Calculated properties

According to r²SCAN+rVV10, amorphous 55.6TiO2·23.5Ta2O5·21BaO (remark: a learned potential made the glass) has a ρ of 5.85 g cm⁻³.